| compound | symmetry | system | theory | remark | result |
|---|---|---|---|---|---|
| UPdPt6 | P4/mmm | - | DFT-r2SCAN | - | U 6d projected DOS at the Fermi level (states/eV per U atom) 0.16; U 5f projected DOS at the Fermi level (states/eV per U atom) 1.10; Pd 4d projected DOS at the Fermi level (states/eV per Pd atom) 0.58; Pt 5d projected DOS at the Fermi level (states/eV per Pt atom) 0.58 |
| IrO$_6$Sc$_2$ | P4$_2$/mnm, tetragonal | - | DFT-r2SCAN | - | phonon mean free path at 50% cumulative lattice thermal conductivity at 300 K (BTE, r2SCAN) 66.0 nm; four-phonon contribution to the total scattering rate of heat-carrying phonons at 300 K (BTE, r2SCAN) 4.1 %; lattice thermal conductivity enhancement on isotopic purification at 300 K (r2SCAN) 0.2 % |
| Mg$_2$O$_4$Sn | Cmc2$_1$, orthorhombic | - | r2SCAN0 | - | calculated electronic band gap 5.52 eV |
| AlInPSb | R3m, rhombohedral | on the lattice of InGaPSb | DFT-HSE06 | - | calculated electronic band gap 0.22 eV |
| Ag$_2$As$_2$CsRb$_3$ | Pm, monoclinic | - | r2SCAN+rVV10 | - | elastic constant C$_{44}$ 15.9 GPa; elastic constant C$_{55}$ 13.7 GPa; elastic constant C$_{66}$ 9.5 GPa; elastic constant C$_{15}$ -5.0 GPa; elastic constant C$_{25}$ 5.4 GPa; elastic constant C$_{35}$ 1.9 GPa |
| F$_6$Fr$_2$InK | Fm-3m, cubic | - | r2SCAN+SOC | - | spin splitting ΔE$_{VB}$ 0.00 meV; valence-band spin-splitting coefficient α 0.00 eV Å; energy separation of the spin-split conduction bands 0.00 meV; conduction-band spin-splitting coefficient α 0.00 eV Å |
| In4GaAs4Sb | R3m | - | rSCAN | doubtful: it includes the strain energy of another functional's geometry | ΔE$_f$ -0.35 eV/atom |
| LaMgPd | Pnma | - | DFT-r2SCAN | - | plasma frequency ω$_p$ 3.36 eV; √⟨v_F²⟩ 3.83 ×10⁵ m/s; ρλ 18.0 ×10⁻¹⁶ Ω m²; plasma frequency along the direction where it is lowest 2.51 eV; largest principal plasma frequency 4.06 eV; ρλ along the most favorable axis 12.5 ×10⁻¹⁶ Ω m² |
| C$_3$Ga$_3$Ta$_4$Ti$_2$ | C2/c, monoclinic | - | DFT-r2SCAN | - | DOS at the Fermi level (SOC included) 0.27 per eV per atom |
| Cs$_2$I$_6$NaNd | Fm-3m, cubic | - | r2SCAN+rVV10 | 4f levels left out | energy above the ground-state hull 27 meV/atom; crystallographic density D$_x$ 4.30 g/cm3; DFT+SOC formation energy -1.658 eV/atom |
| Ag$_5$Br$_2$Cl$_4$Li | Amm2, orthorhombic | - | r2SCAN+rVV10 | - | a-axis hole effective mass 0.67 m_0; m*$_h$,∥c 1.3 m_0; m$_h$* (∥ b) 45 m_0 |
| Cd$_4$CsP$_3$ | P4/mmm, tetragonal | - | AK13 | doubtful | mean high-frequency relative permittivity 7.522; directionally averaged long-wavelength refractive index 2.743 |